Calculated properties

| Crystal | Symmetry | Functional | Conventional cell volume (Z = 4) [Å³] | Volume per atom [Å³] |
|---|---|---|---|---|
| HfCoP | Pnma | DFT-r2SCAN | 160.7 | 13.39 |